Compound & Space group & Functional & Volume [Å3/atom] \\
\hline
RhIn₂ & Fmmm & DFT-r2SCAN & 21.1 \\